Calculated properties

The (001) surface of Sr2Ag3Au [Cm] (ending in Ag over SrAu) was studied in r2SCAN, where its work function equals 3.36 eV.